First-principles data

Crystal & Space group & Case & Theory & Remark & Result & experiment \\
\hline
RuPtPdNi5 & P4/mmm & - & LDA & - & calculated band gap 0.00 eV & - \\
CoTi2Se4 & C2/m & double counting: fixed, bands: r2scan, kelvin: 600 & r²SCAN+DMFT at 600 K with a fixed double counting, paramagnetic & - & paramagnet's gap by DMFT 0.0 eV; paramagnet's largest lasting local moment along one axis by DMFT 1.65 μB; largest instantaneous local moment along one axis by DMFT 1.85 μB & - \\
ScMgNi2 & P4/mmm & - & r²SCAN & - & resistivity times mean free path along worst axis 9.91 ×10⁻¹⁶ Ω m² & - \\
RbLaMgSe3 & Cmcm & - & r²SCAN+rVV10 & - & electron effective mass 0.78 electron masses & - \\
Sc6Sn2C & Fm-3m & - & SevenNet-0 (machine-learned potential) & - & lowest optical phonon at the zone centre (negative if imaginary) 62.25 cm⁻¹ & - \\
Sc6NiSi2 & P-62m & - & r²SCAN & - & mean interband ε2 from 800 to 2500 nm 29 & - \\
Y6SnSb5 & C2/m & - & r²SCAN+rVV10 & - & field gradient Vzz (Sn) 1.57 ×10²¹ V/m²; field gradient's asymmetry (Sn) 0.03 & - \\
Ba3AlSb2O9 & P-3m1 & - & r²SCAN & - & reflectance (450 nm) 8 %; reflectance (550 nm) 11 %; reflectance (633 nm) 11 %; reflectance (650 nm) 10 % & - \\
Ni on GaSb(001) & - & - & r²SCAN with HSE06 band edges & this method failed a lab check: a barrier's change between two contacts on one III–V crystal; this method failed a lab check: a barrier's change between two nitrides or other such compounds on Si or Ge & electron barrier 0.377 eV; hole barrier 0.161 eV & - \\
CH8N3O4PS & C2/c & - & r²SCAN+rVV10 & - & electron mass (along c) 1.1 m_e; electron mass (along b) 1.1 m_e & - \\
Cu2CoBr5 & Cm & - & HSE & - & calculated band gap 0.25 eV & - \\
ErMnO3 & P6_3cm & - & HSE & 4f levels left out & calculated band gap 2.64 eV & band gap 1.6 eV (hexagonal, approximate value) \\
Ba2Pd4ZnGa3 & P-4m2 & - & r²SCAN & - & width of hyperbolic range 0.00 eV; mean interband ε2 from 800 to 2500 nm 34 & - \\
Mg3ZrRh4 & P4/mmm & - & r²SCAN & - & electrons per atom (filled shells, Zr 4d) 3.0; band centre from the Fermi level (filled shells, Zr 4d) -2.78 eV; electrons per atom (filled shells, Rh 4d) 8.7; band centre from the Fermi level (filled shells, Rh 4d) -2.17 eV & - \\
V4MoRu & P4/mmm & - & r²SCAN & - & field gradient Vzz (Ru) -4.14 ×10²¹ V/m²; field gradient's asymmetry (Ru) 0.00; quadrupole coupling size (Ru) 46.0 MHz; highest NQR line (Ru) 13.8 MHz & - \\
Ba3AsN & P6_3/mmc & n-type carriers & HSE06 with spin–orbit coupling & - & Seebeck coefficient at 600 K (doping 1e+18 per cm³) -551 μV/K; Seebeck coefficient at 600 K (doping 1e+19 per cm³) -355 μV/K; Seebeck coefficient at 600 K (doping 1e+20 per cm³) -176 μV/K; Seebeck coefficient at 600 K (doping 1e+21 per cm³) -81 μV/K & - \\
tetragonal CdZnTe2(100) [zincblende (110)] covered by tetragonal barium trisulfide (100) & - & - & r²SCAN+rVV10 with HSE06 band edges & - & valence offset (film less substrate) -1.05 eV; conduction offset (film less substrate) -0.13 eV & - \\
SbTe2 & P-3m1 & - & r²SCAN+rVV10 & elastically unstable & elastic constant (C11) 52.3 GPa; elastic constant (C12) 46.6 GPa; elastic constant (C13) 23.2 GPa; elastic constant (C33) 28.5 GPa; elastic constant (C44) -1.5 GPa; elastic constant (C14) -3.1 GPa & - \\
BiSO3F & P2_1/m & - & GGA-PBEsol & - & lowest optical phonon at the zone centre (negative if imaginary) 32.27 cm⁻¹; mean electronic relative permittivity 3.649; long-wavelength refractive index (mean over directions) 1.910 & - \\
TiFePd4 & Cmmm & - & r²SCAN & - & nearest neighbours (Ti–Pd) 2.65 Å; nearest neighbours (Fe–Pd) 2.66 Å & - \\
KCu3O2 & P-3m1 & - & AM05 & - & calculated smallest direct gap 1.422 eV & - \\
ordered Cs0.5Na0.5NbO3 & Pm & - & GGA-PBEsol & doubtful: it relaxed to a cell whose proportions differ from the given one's by over 8% & transverse speed of sound in a polycrystal 2.387 km/s; elastic Debye temperature 320.7 K & - \\
Ag2AlBS4 & I-4 & S vacancy, in the growth that favours it most & r²SCAN with HSE06 band edges & further charges may be stable & formation energy with Fermi level at valence band top (charge +2) 0.42 eV; formation energy with Fermi level at valence band top (charge +1) 1.58 eV; formation energy with Fermi level at valence band top (charge 0) 2.15 eV; formation energy with Fermi level at valence band top (charge -1) 4.63 eV & - \\
Ba3MgNb2O9 & P-3m1 & (01-12) surface, ending in half a plane of O over BaNbO, from the bulk band edges & HSE & - & surface ionization energy 6.40 eV & - \\